Bi5SbSe2Te7 (Cm) was studied in HSE06+D3, where its unit-cell volume (Z = 2) equals 986.2 Å³.
IrB2 (P63/mmc) was studied in r²SCAN, where its unit-cell volume (6 atoms) equals 56.94 Å³.
Within r²SCAN, monoclinic hafnium oxide is found to have a unit-cell volume (12 atoms) of 138.4 Å³.
BaPtS (Pnma) was studied in PBE, where its unit-cell volume equals 338.3 Å³ and its number of formula units Z equals 4.
the scandium cobalt gallium silicide Sc3CoGa3Si2 (P-62m) was studied in r²SCAN, where its unit-cell volume (9 atoms) equals 145.6 Å³.
Within r²SCAN, CsK4Br5 (Immm) is found to have a unit-cell volume of 776.6 Å³ and a number of atoms in the cell of 20.
Within r2SCANh, the sodium lanthanum tin sulfide NaLa3SnS7 (P63) is found to have a unit-cell volume of 573.4 Å³ and a number of formula units Z of 2.
InAl2PAs2 (I-4m2) was studied in PBEsol, where its unit-cell volume (Z = 2) equals 283.1 Å³.
the potassium palladium sulfide K2PdS2 (Cmc21) was studied in vdW-DF-C09, where its unit-cell volume equals 480.7 Å³ and its number of atoms in the cell equals 20.
Within PBEsol, Rb2K2Cd2SnSi (Amm2) is found to have a unit-cell volume of 578.7 Å³ and a number of formula units Z of 2.
Hg3CdAs2I2 (Pmc21) was studied in r2SCAN+rVV10, where its unit-cell volume equals 524.0 Å³, its number of atoms in the cell equals 16 and its volume per atom equals 32.75 Å³.
Within PBEsol, ordered Ta0.2Nb0.8N (Amm2) is found to have a unit-cell volume (20 atoms) of 212.9 Å³ and a volume per atom of 10.65 Å³.